{"formula": "tetragonal Pu5Os3", "sg": "I4/mcm, tetragonal", "xc": "r2SCAN", "reflectivity (450 nm) [%]": 56, "reflectivity (550 nm) [%]": 58, "reflectivity (633 nm) [%]": 59, "reflectivity (650 nm) [%]": 60}